With r2SCAN+U+rVV10, we obtain for K6Na2MnMo6O24·12H2O (R-3m) a unit cell volume (hexagonal axes, 225 atoms) of 2617 Å³. With PET-MAD-S 1.6 (machine-learned potential), we obtain for Cs2TiSe3 (Cmcm) a unit cell volume (24 atoms) of 844.6 Å³. With DFT (PBEsol), we obtain for In2B2AsSb3 (Pmm2) a unit cell volume of 191.7 Å³ and a number of formula units Z of 1. With DFT (PBE), we obtain for cinnabar-type CdTe (P3221) a unit cell volume (Z = 3) of 193.6 Å³. Calculations on Mo2WSi6 (C222) with DFT (PBE) yield a unit cell volume (Z = 2) of 244.8 Å³. With HSE06 hybrid DFT, we obtain for HfW2O8 (P-3m1) a unit cell volume (11 atoms) of 192.7 Å³. Calculations on Sn4SSeTe2 (Pmm2) with r2SCAN+SOC yield a unit cell volume of 237.3 Å³ and a number of formula units Z of 1. Calculations on hcp silver with PET-OMAD-S (machine-learned potential) yield a unit cell volume of 33.28 Å³, a number of atoms in the cell of 2 and a volume per atom of 16.64 Å³.